| crystal | space group | theory | result |
|---|---|---|---|
| AlSbSn | P-3m1, #164 | MACE-MPA-0 (machine-learned potential) | volume of the conventional unit cell (6 atoms) 194.7 Å³; volume per atom 32.46 Å³ |
| pyrite-type SiO2 | Pa-3 | PBE | cell volume 90.36 Å³; number of formula units Z 4 |
| AlIn3Sr4 | Pmm2, #25 | PBEsol | conventional cell volume 264.2 Å³; number of formula units Z 1; volume per atom 33.03 Å³ |
| AsBaCu | P-6m2, #187 | LDA | unit cell volume (Z = 1) 70.55 Å³ |
| CdPb2STe2 | P-3m1, #164 | PBEsol | cell volume 171.2 Å³; number of atoms in the cell 6 |
| H2NaO2Rb | Pm, #6 | MACE-MPA-0 (machine-learned potential) | unit-cell volume (6 atoms) 105.0 Å³ |
| GaBN2 | P-4m2 | PET-OMAD-S (machine-learned potential) | cell volume V (4 atoms) 33.44 Å³ |
| AlSb | - | r2SCAN | volume of the conventional unit cell 236.4 Å³; number of formula units Z 4; volume per atom 29.55 Å³ |
| AsCuGeTe | R3m, #160 | r2SCAN+SOC | unit cell volume (hexagonal axes, 12 atoms) 294.9 Å³ |
| Ba2BeSiO2N2 | Pmna | r2SCAN+rVV10 | unit cell volume (Z = 4) 447.7 Å³; volume per atom 13.99 Å³ |
| Ge2HgPd8 | C2/m, #12 | PBEsol | cell volume V (22 atoms) 334.0 Å³ |
| PdTe2 | Pa-3, #205 | PBE | volume of the unit cell (12 atoms) 298.9 Å³ |
| ordered Ga0.2Al0.8P | R3m, #160 | r2SCAN+rVV10 | unit cell volume (hexagonal axes) 611.7 Å³; number of atoms in the cell 30 |
| BaFe2O6Pb | P4/mmm, #123 | PET-OMat-S (machine-learned potential) | unit cell volume (Z = 1) 125.8 Å³ |
| Mg2O3Zn | P-3m1, #164 | PBEsol | unit-cell volume (Z = 2) 133.6 Å³; volume per atom 11.13 Å³ |
| LiFeO2 | Pnma | HSE06 | conventional cell volume (16 atoms) 141.3 Å³; volume per atom 8.830 Å³ |